PET-MAD-S 1.6+D3(BJ) (machine-learned potential) gives Ag2In4BiSbS4 (C222) a lowest optical phonon at the zone centre (negative if imaginary) of 20.39 cm⁻¹.